| formula | space group | system | theory | remark | result |
|---|---|---|---|---|---|
| a-(SnO2)0.561(Ga2O3)0.266(In2O3)0.173 | - | - | r2SCAN+rVV10 | a learned potential made the glass; this method failed its lab check; its conductivities tend to be low | harmonic Allen-Feldman heat conductivity at room temperature 0.844 W/mK; thermal diffusivity coefficient at room temperature 0.332 mm²/s |
| Ra2GeO4 | Pbam, No. 55 | - | r²SCAN | - | surface energy weighted by Wulff facet area fractions 0.63 J m-2; area fraction of the dominant facet family in the Wulff shape 34 %; flatness of the minimum-surface-energy crystal shape 1.51; elongation of the Wulff polyhedron 1.24; Wulff crystal sphericity 0.88; formation energy E_f of 5 nm NPs -2.496 eV atom⁻¹ |
| HfPt2Cu | I4/mmm | - | r²SCAN | - | real dielectric function ε1(633 nm) 7.8; imaginary part of the dielectric function at 633 nm 22 |
| CoRuSi | Pnma, No. 62 | 99Ru Mössbauer spectroscopy | r²SCAN | - | ηQ(Ru) 0.44 |